* CaZn<sub>7</sub>O<sub>8</sub> (space group P3m1, no. 156), holes: HSE06 + spin-orbit coupling thermopower at room temperature for a doping level of 1e+18 cm⁻³ 686 uV/K, thermopower at room temperature for a doping level of 1e+19 cm⁻³ 488 uV/K, thermopower at room temperature for a doping level of 1e+20 cm⁻³ 294 uV/K, thermopower at room temperature for a doping level of 1e+21 cm⁻³ 124 uV/K
* TaTi<sub>4</sub>S<sub>7</sub>Se<sub>3</sub> (space group P3m1, no. 156), fixed TaSn<sub>4</sub>S<sub>7</sub>Se<sub>3</sub> cell: r²SCAN+D3(BJ) average DOS within approximately ±0.4 eV of the Fermi level 0.497 states/eV per atom
* Ca6ZnAl (space group I4/mmm), (100) surface, 7.9 Å film: HSEsol (remark: doubtful: it includes the strain energy of another functional's geometry) surface energy σ 0.6 J/m^2
* SnGeSeTe (space group R3m, no. 160): r2SCAN computed E<sub>g</sub> (direct) 0.583 eV